Calculations on Hf4BN2(10-17) surface (space group R-3m, no. 166) with RPBE (remark: on (10−17), next to Hf) yield a DFT-RPBE CO dissociation barrier relative to the adsorbed molecule of 0.56 eV.